DFT-PBEsol predicts that ScAlN2 [C2/m] has a static k value of 40.5.